Calculated properties

r²SCAN gives Y2Pt4GaAl [P-3m1, No. 164] a worst-axis ρ0λ of 16.7 ×10⁻¹⁶ Ω m².